DFT results

CaNiRuO6 (space group #5) by r²SCAN+U -> E above hull 84 meV atom⁻¹, D(E_F) 0.11 per eV per atom, Sommerfeld parameter γ from the bare DOS at E_F 2.43 mJ/(mol K²), ρ 4.58 g/cm3